First-principles data

- YPd2Sn2 (I4/mmm): DFT (r2SCAN) E$_{hull}$ 104 meV per atom, cohesion energy 4.46 eV atom⁻¹, density of states at the Fermi energy 0.49 per eV per atom, bare electronic specific heat coefficient γ 5.80 mJ/(mol K²), mass density 8.17 g cm⁻³, heat of formation with spin-orbit effects included -0.687 eV atom⁻¹
- La1 Mg8 Pd4 (I4/mmm): DFT (r2SCAN) E$_{hull}$ 51 meV per atom, cohesion energy 3.10 eV atom⁻¹, density of states at the Fermi energy 0.49 per eV per atom, bare electronic specific heat coefficient γ 15.1 mJ/(mol K²), mass density 4.99 g cm⁻³
- Fe1 Mo12 Si3 (Pmmm): DFT (r2SCAN) E$_{hull}$ 16 meV per atom, cohesion energy 5.62 eV atom⁻¹, density of states at the Fermi energy 0.49 per eV per atom, bare electronic specific heat coefficient γ 18.4 mJ/(mol K²), mass density 9.16 g cm⁻³
- In3 Rh4 Zn1 (P4/mmm): DFT (r2SCAN) E$_{hull}$ 0.0 meV per atom, cohesion energy 4.32 eV atom⁻¹, density of states at the Fermi energy 0.21 per eV per atom, bare electronic specific heat coefficient γ 4.00 mJ/(mol K²), mass density 10.9 g cm⁻³
- P2 Sc1 Zr1 (R$\bar{3}$m): DFT (r2SCAN) E$_{hull}$ 7 meV per atom, cohesion energy 5.75 eV atom⁻¹, density of states at the Fermi energy 0.38 per eV per atom, bare electronic specific heat coefficient γ 3.64 mJ/(mol K²), mass density 4.43 g cm⁻³
- Pd3 Zr1 (Pm$\bar{3}$m): DFT (r2SCAN) E$_{hull}$ 27 meV per atom, cohesion energy 5.32 eV atom⁻¹, density of states at the Fermi energy 0.25 per eV per atom, bare electronic specific heat coefficient γ 2.32 mJ/(mol K²), mass density 10.66 g cm⁻³
- SrAu2GaSn (P4/nmm): DFT (r2SCAN) E$_{hull}$ 0.0 meV per atom, cohesion energy 3.56 eV atom⁻¹, density of states at the Fermi energy 0.42 per eV per atom, bare electronic specific heat coefficient γ 4.90 mJ/(mol K²), mass density 9.59 g cm⁻³, heat of formation with spin-orbit effects included -0.626 eV atom⁻¹
- Au1 Mg4 Pd7 (P$\bar{1}$): DFT (r2SCAN) E$_{hull}$ 79 meV per atom, cohesion energy 3.77 eV atom⁻¹, density of states at the Fermi energy 0.35 per eV per atom, bare electronic specific heat coefficient γ 10.0 mJ/(mol K²), mass density 9.17 g cm⁻³, heat of formation with spin-orbit effects included -0.519 eV atom⁻¹